Computed values

## a-Se-Ge-Te-Sb (21 at.% Ge, 16.9 at.% Te and 14 at.% Sb, balance Se)
r²SCAN+D3 results
remark: a learned potential made the glass
formation energy: -0.136 eV/atom

## C8H6CuN8 (space group C2/c)
r²SCAN+rVV10 results
electron mass (along b): 29 m_e

## BeMn4Se2Te3 (space group Cm), keeping the BeCd4Se2Te3 lattice
SevenNet-l3i5 (machine-learned potential) results
remark: without LO-TO splitting
highest zone-center phonon: 372 cm⁻¹

## Al2Si2O7 (space group C2/c), interstitial O
r²SCAN with HSE06 band edges results
zero phonon line (hole capture at charge -2): 3.91 eV
relaxation energy (hole capture at charge -2): 2.04 eV
emission peak if radiative (hole capture at charge -2): 1.87 eV
emission width at 300 K (hole capture at charge -2): 0.83 eV

## Zr4Ta2Ga3C3 (zirconium tantalum gallium carbide) (space group C2/c)
r2SCAN results
field gradient Vzz (Ta): 6.51 ×10²¹ V/m²
field gradient's asymmetry (Ta): 0.23
quadrupole coupling size (Ta): 499 MHz
highest NQR line (Ta): 106 MHz

## AsB2Ir5Mg2 (space group P4/mbm)
r²SCAN with spin–orbit coupling results
remark: The undoped crystal's own electrons and holes change the coefficient by 10 μV/K or more up to 10²¹ per cm³ at 300 K, up to 10²¹ at 600 K and up to 10²¹ at 900 K, and the second set's often at heavier doping and lower temperature too. Those values, of which some even have their sign reversed, hang on the overlap, and on giving electrons and holes the same relaxation time. r2SCAN can close a real gap
undoped carriers of each sign (300 K): 2.8e+21 per cm³
undoped carriers of each sign (600 K): 2.9e+21 per cm³
undoped carriers of each sign (900 K): 2.9e+21 per cm³

## Pd6S (palladium sulfide) (space group P-31c), neutral palladium interstitial, 42-atom host supercell
r²SCAN+SOC results
density of states within about 0.4 eV of the Fermi level: 0.620 states/eV per atom

## TiGe2 on InP(001)
r²SCAN with HSE06 band edges results
remark: this method failed a lab check: a barrier's change between two contacts on one III–V crystal; this method failed a lab check: a barrier's change between two nitrides or other such compounds on Si or Ge
electron barrier: 0.31 eV
hole barrier: 1.02 eV

## Zr-Nb compound Zr5Nb (space group P-62m)
r2SCAN results
unscreened plasma energy of free electrons: 3.15 eV
least unscreened plasma energy over polarisations: 3.01 eV
lowest plasmon: 9.77 eV
plasmonic quality −ε1/ε2 at 633 nm: 0.22
sunlight absorbed by an opaque piece: 35 %
daylight through a 10 nm film: 15 %

## Pt-Al compound Pt5Al (space group Cmmm)
r2SCAN results
reflectance (450 nm): 64 %
reflectance (550 nm): 66 %
reflectance (633 nm): 66 %
reflectance (650 nm): 66 %

## Mn-Co-Ga compound MnCo2Ga4 (space group P4/mmm)
r2SCAN results
volume: 13.7 Å³ per atom

## amorphous In85Si8Mg7 oxide
r²SCAN+rVV10 results
remark: a learned potential made the glass; this method failed its lab check; its conductivities tend to be low
Allen-Feldman thermal conductivity (600 K): 0.834 W/(m K)

## Hf2ZrFe (space group Cmcm)
r2SCAN results
electrons per atom (filled shells, Hf 5d): 3.1
band centre from the Fermi level (filled shells, Hf 5d): -1.77 eV
electrons per atom (filled shells, Zr 4d): 3.1
band centre from the Fermi level (filled shells, Zr 4d): -1.59 eV
electrons per atom (filled shells, Fe 3d): 6.9
band centre from the Fermi level (filled shells, Fe 3d): -2.04 eV

## Ba-Pd-Pt-Zn compound Ba2PdPt3Zn4 (space group P-4m2)
r2SCAN results
colour CIELAB (L*): 77
colour CIELAB (a*): 7
colour CIELAB (b*): 3
colour CIELAB (C*): 8

## HfRh4Zn2Al (space group P4/mmm)
PBEsol with spin–orbit coupling results
resistivity rise at 300 K: 0.37 % per K
resistivity at 77 K: 1.3 μΩ cm
resistivity of 8nm wire along best of three axes at 300 K: 19 μΩ cm
current weighted mean free path at 300 K: 28 nm
Drude lifetime at 300 K: 39 fs
electronic thermal conductivity by Wiedemann Franz at 300 K: 87 W/(m K)

## La2SeF2Cl2 (space group R-3m), sheet, 2 layers
PET-MAD-S 1.6+D3(BJ) (machine-learned potential) results
cleavage energy: 0.30 J/m²

## K3Mn2F7 (space group I4/mmm), (001) surface
HSE06, as a correction to r²SCAN+U+rVV10 results
surface ionisation energy by HSE06: 5.07 eV
surface electron affinity by HSE06 at the most stable face: 0.07 eV

## SrCPH6I3 (space group Pm)
r2SCAN results
hole mass (at 4° from [101]): 0.83 m_e
hole mass (at 4° from [10−1]): 1.7 m_e
hole mass (along b): 8.0 m_e

## TeO2 (space group C2/c), +1.5% shear strain between [100] and [010]
HSE06+BSE results
binding energy of the lowest direct exciton: 0.835 eV
energy of the lowest bright exciton: 4.157 eV
refractive index at 589 nm with excitons: 2.235
experiment: unstrained TeO2 (P41212): refractive index 2.37 (single crystal)

## MgAs4 (magnesium arsenide) (space group P4_12_12)
r2SCAN results
rms displacement along one axis at 0 K (Mg): 0.065 Å
rms displacement along one axis at 0 K (As): 0.042 Å

## a-Si-N-O-H (13 at.% N, 9 at.% O and 8 at.% H, balance Si, ρ = 2.172 g/cm³)
r²SCAN+rVV10 results
remark: a learned potential made the glass
Cahill-Pohl minimum thermal conductivity at 300 K: 1.1 W/(m K)
Cahill-Pohl minimum thermal conductivity at high temperature: 1.3 W/(m K)
longitudinal speed of sound: 7.01 km/s
transverse speed of sound: 4.24 km/s

## Fr6PbF8 (francium lead fluoride) (space group R-3)
r2SCAN results
energy above hull: 39 meV/atom
density: 6.96 g/cm³
formation energy with spin-orbit coupling: -2.673 eV/atom

## MgIrSn3 (space group C2/m)
r2SCAN results
computed band gap: 0.00 eV

## Ba4Ta2O9 (space group C2/c)
HSE06, of the electrons alone, at long wavelengths results
birefringence: 0.103
refractive index: 1.935

## bilayer with YOI on top of In2Se3-tet
r²SCAN+rVV10 with HSE06 band edges results
remark: this method failed a lab check: barrier for holes
hole barrier from the lower sheet into the upper: 1.36 eV

## BaGe (barium germanide) (space group Cmcm)
HSE06 with spin–orbit coupling results
undoped carriers of each sign (300 K): 2.9e+20 per cm³
undoped carriers of each sign (600 K): 3.4e+20 per cm³
undoped carriers of each sign (900 K): 4.1e+20 per cm³

## BaGeO2 (space group Cmcm)
r2SCAN results
density: 5.01 g/cm³
energy above competing phases: 99 meV/atom
cohesive energy: 5.18 eV/atom

## Al6As5P (space group P-4m2)
TM results
formation energy: -0.42 eV per atom

## La2Pd2Si (lanthanum palladium silicide) (space group C2/c)
r2SCAN results
electrons per atom (filled shells, Si 3p): 3.0
band centre from the Fermi level (filled shells, Si 3p): -2.52 eV

## Y-Rh-Zn compound Y6RhZn5 (space group Cmmm)
r2SCAN results
elastic constant (C44): 42.4 GPa
elastic constant (C55): 43.4 GPa
elastic constant (C66): 27.2 GPa

## C14H14Cl2N4Pb (space group P2/c), (001) surface plane, top layer H, then C, NH, C (out of CCl), 2 H, CH, C, H, C, H, CN, C, C, CN, H, C, H, C, CH, 2 H, CCl, NH, C, H, Pb, H, C, NH, CCl and 2 H, from the bulk band edges
HSE06 results
surface electron affinity: 3.54 eV

## rhombohedral As, -1% strain applied along the [1-100] axis
r²SCAN+D3(BJ) results
energy relative to the unstrained cell: 0.177 meV/atom
uniaxial stress, positive in tension: -0.582 GPa